1. Ti2Ni (Fd-3m): DFT-r2SCAN real permittivity ε′ at 633 nm 9.0, imaginary dielectric function ε2(633 nm) 24
2. CaLa2Au (R-3m): DFT-PBEsol average volume per atom 34.4 A^3/atom
3. Ra3Mn2RuO9 (R3m): r²SCAN+U Mn 3d PDOS per atom integrated over occupied states 4.8, normalized first moment of the occupied Mn 3d projected density of states about the VBM -5.20 eV, Ru 4d PDOS per atom integrated over occupied states 5.9, normalized first moment of the occupied Ru 4d projected density of states about the VBM -4.02 eV, O 2p PDOS per atom integrated over occupied states 5.1, normalized first moment of the occupied O 2p projected density of states about the VBM -3.89 eV
4. Li6AsSb (P-6m2): WC bulk modulus B0 32 GPa
5. PtCu2Zn6 (P-3m1): DFT-r2SCAN interband part of Im ε(ω) at a photon energy of 3 eV 12, interband part of Im ε(ω) at a photon energy of 5 eV 6.1
6. K2SnAs2S6 (P-3): r²SCAN+rVV10 and r²SCAN ν of the strongest IR band 337 cm-1, maximum IR mode intensity 1016 km/mol, total IR intensity 3126 km/mol, wavenumber of the highest-lying longitudinal polar phonon 405 cm-1
7. hexagonal InGaO3(0001) grown on tetragonal BaAl2Te4(100): r²SCAN+rVV10 interfacial work of separation 0.85 J m⁻², shortest interatomic distance across the interface 1.75 Å, interface dipole potential -0.64 eV
8. CsLiIn2I8 (P-3): r²SCAN+rVV10 energy above the ground-state hull 0.0 meV per atom, cohesive energy per atom 2.57 eV atom⁻¹, ρ_calc 4.65 g/cc, heat of formation with spin-orbit effects included -0.954 eV atom⁻¹
9. V5Ga4 (I4/mmm): DFT-r2SCAN plasma frequency ωp 1.90 eV, r.m.s. Fermi speed 2.59 ×10⁵ m/s, ρλ 37.2 ×10⁻¹⁶ Ω m², lowest free-carrier plasma energy 1.71 eV, ωp,max 1.98 eV, resistivity scaling figure of merit ρλ for the best axis 34.6 ×10⁻¹⁶ Ω m²
10. ScCuGa2 (Cmcm): DFT-r2SCAN Debye temperature ΘD from the average sound velocity 408.5 K
11. CuSeO3 (P-1), at 2 GPa: rVV10 (remark: not the ground state; without LO-TO splitting) ω_max(Γ) 726 cm-1
12. a-Al0.8Si0.2O1.16N0.29/GaN: dielectric-dependent PBE0 (remark: a learned potential made the glass) calculated insulator bandgap Eg 6.461 eV
13. LaPt2Ga2 (P4/nmm): DFT-r2SCAN real permittivity ε′ at 633 nm -6.0, imaginary dielectric function ε2(633 nm) 13
14. Sc2Co3Ge4 (Cmce): DFT-r2SCAN partial DOS of Sc 3d states at EF per eV and Sc atom 0.41, partial DOS of Co 3d states at EF per eV and Co atom 0.62, partial DOS of Ge 4s states at EF per eV and Ge atom 0.017, partial DOS of Ge 4p states at EF per eV and Ge atom 0.19
15. MgZr2In (P4/mmm): BLYP density of states within about 0.4 eV of the Fermi energy 0.855 states/eV per atom
16. Cmcm MgTi2O5(110) on Fm-3m BaTe(100): r²SCAN+rVV10 interfacial work of separation 0.836 J m⁻², shortest interatomic distance across the interface 2.60 Å, interface dipole potential 0.0581 eV
17. CoThCl (R-3m): r²SCAN+rVV10 barrier height for layer gliding 1.32 meV Å⁻², sliding barrier ΔE_slide (larger value if there are two inequivalent gaps) 1.32 meV Å⁻²
18. YNiC (P4_2/mmc): DFT-r2SCAN Y 4d PDOS per atom integrated over occupied states 2.0, Ni 3d PDOS per atom integrated over occupied states 8.7, DOS-weighted average of E − EF over occupied Ni 3d states -2.41 eV, C 2p PDOS per atom integrated over occupied states 3.5, DOS-weighted average of E − EF over occupied C 2p states -3.46 eV
19. Mg6PtIn (R-3m): DFT-r2SCAN interband part of Im ε(ω) at a photon energy of 0.5 eV 67, interband part of Im ε(ω) at a photon energy of 0.75 eV 46, interband part of Im ε(ω) at a photon energy of 1 eV 34, interband part of Im ε(ω) at a photon energy of 1.25 eV 32, interband part of Im ε(ω) at a photon energy of 1.5 eV 49, interband part of Im ε(ω) at a photon energy of 2 eV 25
20. In2AlBSb4 (Amm2): PET-OMAD-S (machine-learned potential) softest optical mode frequency at q = 0 (negative if unstable) 35.63 cm-1
21. Ba2RhTeO6 (R-3m), hole transport: HSE06 + spin-orbit coupling Seebeck coefficient (1e+18 cm⁻³ doping, 900 K) 569 μV/K, Seebeck coefficient (1e+19 cm⁻³ doping, 900 K) 372 μV/K, Seebeck coefficient (1e+20 cm⁻³ doping, 900 K) 183 μV/K, Seebeck coefficient (1e+21 cm⁻³ doping, 900 K) 74 μV/K
22. Ag2ScGaSe4 (I-4): r²SCAN+rVV10 (remark: without LO-TO splitting) ω_max(Γ) 283 cm-1
23. Cs2PdS2 (Immm), Cl_S, site fraction 1/14: DFT-HSE06 calculated maximum bandgap in the neighbourhood of the Fermi energy 1.371 eV, calculated energy gap between occupied and unoccupied states 1.371 eV, total spin moment per cell 1 μB, maximum local spin moment 0.556 μB
24. Y2Pd3Al5 (Cmc2_1): DFT-r2SCAN closest Pd–Al contact distance 2.53 Å, closest Y–Pd contact distance 2.82 Å, closest Y–Al contact distance 3.03 Å